Calculated properties

Q: What does r2SCAN give for CoZn3Te4 (No. 111)?
A: The magnetic moment is 0.00 μB/formula unit.